With DFT (PBEsol), we obtain for Y6Co4NiPd (space group I4/mmm) (+2.4% strain applied along the [100] axis) a net magnetic moment μ of 0.18 μ_B/atom. Calculations on Ag4Al3GaTe8 (space group P1) with DFT (r2SCAN) yield a formation energy of -0.36 eV/atom. Calculations on H on As's site in zinc-blende InAs (space group F-43m) (in the growth that favours it most) with r2SCAN+rVV10 with HSE06 band edges (remark: further charges may be stable) yield a formation energy at the VBM for charge state +2 of 2.01 eV, a formation energy at the VBM for charge state 0 of 2.64 eV and a formation energy at the VBM for charge state -1 of 3.52 eV. With HSE06+BSE, we obtain for C5FeO5 (space group C2/c) an energy of the lowest optically active exciton of 2.345 eV.